First-principles data

| crystal | symmetry | case | theory | remark | E_a(H₂O* dissociation, r2SCAN) [eV] | r2SCAN E_act for surface dissociation of H₂O (gas-phase initial state) [eV] | dissociative chemisorption energy of H₂O with fragments on neighbouring sites at the r²SCAN level [eV] | r²SCAN transition state energy for dissociative chemisorption of H₂O [eV] |
|---|---|---|---|---|---|---|---|---|
| Ag5Ga2 | C2/c | (010) surface | r²SCAN | on (010), next to Ga | 1.11 | 0.79 | 0.27 | 0.791 |
| AuTiW₂ | P4/nmm, #129 | (001) facet | r²SCAN | on (001), O next to Au, H to Au and Ti | 1.52 | 1.29 | 0.52 | 1.29 |